Computed values

According to DFT (r2SCAN), Eu2HfO4Cl2 (I4/mmm) (remark: the magnetic order is undecided) has a magnetic moment per formula unit of 0.00 μB. According to hybrid DFT (HSE06), BaGa2Te2Se2 (Cccm) has a magnetic moment per formula unit of 0.00 μB. At the DFT (r2SCAN) level, LaPd2Bi2 (P4/nmm) shows a magnetic moment per formula unit of 0.00 μB. At the r2SCAN+U level, CaNiTi2O6 (C2/c) shows a magnetic moment per formula unit of 2.0 μB. At the DFT (r2SCAN) level, rhombohedral Y2Fe17 (R-3m) shows a magnetic moment per formula unit of 42.98 μB. At the DFT (PBEsol) level, ThPd2Si2 (I4/mmm) shows a magnetic moment per formula unit of 0.00 μB. According to r2SCAN+rVV10, LaPt4B (P6/mmm) has a magnetic moment per formula unit of 0.00 μB. At the DFT (r2SCAN) level, RbAg2FeO3 (Pnma) shows a magnetic moment per formula unit of 0.00 μB. According to rev-vdW-DF2, TlInTeSe (Fmmm) has a magnetic moment per formula unit of 0.00 μB. At the DFT (r2SCAN) level, Na2AgO2 (Immm) shows a magnetic moment per formula unit of 0.00 μB. According to revTPSS, CuAl2-type dichromium boride has a magnetic moment per formula unit of 0.00 μB. At the DFT (PBE) level, TaV2C3 (P-62c) (remark: another spin order may be lower) shows a magnetic moment per formula unit of 1.92 μB. At the DFT (r2SCAN) level, V4Mn2C5 (R-3m) shows a magnetic moment per formula unit of 0.00 μB. At the DFT (r2SCAN) level, PuNi5H6 (P3m1) shows a magnetic moment per formula unit of 6.83 μB. At the DFT (r2SCAN) level, EuRhIn2 (Cmcm) shows a magnetic moment per formula unit of 6.93 μB. According to DFT (r2SCAN), CsK2LuNb2O8 (P-3) has a magnetic moment per formula unit of 0.00 μB. At the hybrid DFT (HSE06) level, Mg2Mn5STe6 (R3m) (remark: not the ground state) shows a magnetic moment per formula unit of 25.00 μB. At the DFT (r2SCAN) level, MgPd6GaB (F-43m) shows a magnetic moment per formula unit of 0.00 μB. According to r2SCAN+U+rVV10, Mg2MnSnO6 (R3) has a magnetic moment per formula unit of 3.0 μB. According to r2SCAN+rVV10, Ba3Si2Te2 (P2/c) has a magnetic moment per formula unit of 0.00 μB. According to DFT (PBE), V3W6Co3C2 (Imm2) has a magnetic moment per formula unit of 0.00 μB. According to r2SCAN+rVV10, FeCo8 (I4/mmm) has a magnetic moment per formula unit of 17.40 μB. According to DFT (r2SCAN), TiBN2 (Amm2) has a magnetic moment per formula unit of 0.00 μB. At the PBE+U level, NaVFeF7 (Cmcm) shows a magnetic moment per formula unit of 0.00 μB.